Simulation summary

Q: What does r²SCAN give for Neᵢ in FeCo₂B (space group Pnma)?
A: The volume that one added Ne atom takes up is 17.0 Å³ and the change of the cell's net moment with one Ne atom added is 0.53 μB.